SnPOF7 in Pbca by r²SCAN+rVV10 → unit cell volume 1152 Å³, number of formula units Z 8
BaIrRh₂In₄ in R3̄m, No. 166 by PET-OMat-S (machine-learned potential) → unit cell volume (hexagonal axes, Z = 3) 554.6 Å³